Simulation summary

Task: estimate the PBEsol+SOC result for TaIrRhNi in Pmmm, orthorhombic.
Answer: DOS within ~0.2 eV of EF 0.815 states/eV per atom

Task: estimate the BEEF-vdW result for ZrRuRhGa in F-43m, cubic (under +3.38% shear between [110] and [001]).
Answer: DOS within ~0.2 eV of EF 0.109 states/eV per atom, total energy per atom referenced to zero strain 4.883 meV atom⁻¹ and σ_shear 2.967 GPa

Task: estimate the HSE result for BaLaPd2P2 in P-3m1, trigonal (-3.6% (0001) biaxial strain, out-of-plane dimension fixed).
Answer: DOS within ~0.2 eV of EF 0.176 states/eV per atom

Task: estimate the GGA-PBEsol result for CrB-type vanadium monoboride (under uniaxial strain of -4.5% in the [010] direction).
Answer: DOS within ~0.2 eV of EF 0.285 states/eV per atom, average vF 3.753 10⁵ m/s, total energy per atom referenced to zero strain 40.66 meV atom⁻¹ and uniaxial stress σ (positive in tension) -33.73 GPa

Task: estimate the LDA result for MgIrZn2O6 in R3 (at 5 GPa).
Answer: DOS within ~0.2 eV of EF 0.606 states/eV per atom

Q: What does r²SCAN-L give for Sc2AgSn in Fm-3m, cubic?
A: The DOS within ~0.2 eV of EF is 1.090 states/eV per atom and the average vF is 1.847 10⁵ m/s.

Q: What does GGA-PBEsol give for a (101) surface slab of molybdenum disilicide (≈12 Å thick, Si → As substitution at the outermost Si sites)?
A: The DOS within ~0.2 eV of EF is 0.222 states/eV per atom.

Task: estimate the r²SCAN+SOC result for CuAuSn in I4/mmm (+2% biaxial strain in the (001) plane).
Answer: DOS within ~0.2 eV of EF 0.302 states/eV per atom and mean biaxial stress (tension positive) 1.966 GPa

Task: estimate the PBEsol+D3(BJ) result for AgCu in Amm2, orthorhombic.
Answer: DOS within ~0.2 eV of EF 0.330 states/eV per atom

Q: What does rMS-RPBEl give for U2W in I4/mmm, tetragonal?
A: The DOS within ~0.2 eV of EF is 2.190 states/eV per atom and the average vF is 2.368 10⁵ m/s.

Q: What does LDA (VWN) give for HfTaNb in P3m1, trigonal?
A: The DOS within ~0.2 eV of EF is 1.286 states/eV per atom and the average vF is 3.042 10⁵ m/s.

Q: What does rev-vdW-DF2 give for Te3As4 in R-3m, rhombohedral (-1.2% (0001) biaxial strain)?
A: The DOS within ~0.2 eV of EF is 0.118 states/eV per atom, the total energy per atom referenced to zero strain is 2.294 meV atom⁻¹ and the mean biaxial stress (tension positive) is -1.153 GPa.